DFT results

formula	space group	theory	remark	result
Pd10Au2In3Bi	Pmmm	MACE-MPA-0 (machine-learned potential)	-	unit cell volume 275.5 Å³; number of atoms in the cell 16; volume per atom 17.22 Å³
Tl5BrCl5	C2/m	r2SCAN+rVV10	-	unit cell volume 711.7 Å³; number of formula units Z 2
AgAuS	P21/m	r2SCAN+D3(BJ)	-	unit cell volume (6 atoms) 131.5 Å³
CsMnFeF6	Imma	r2SCAN+U	-	unit cell volume 596.2 Å³; number of atoms in the cell 36
TaNbP2	P3m1	SevenNet-0 (machine-learned potential)	doubtful: it relaxed to a cell whose proportions differ from the given one's by over 8%	cell volume 73.75 Å³; number of formula units Z 1
FePd2Se2	Ibam	DFT (PBEsol)	-	unit cell volume (20 atoms) 306.8 Å³
EuW2Si2C	P4/mmm	r2SCAN meta-GGA	-	unit-cell volume 96.18 Å³; number of atoms in the cell 6
Y6Al3O	Cmc21	r2SCAN meta-GGA	-	conventional cell volume (40 atoms) 1025 Å³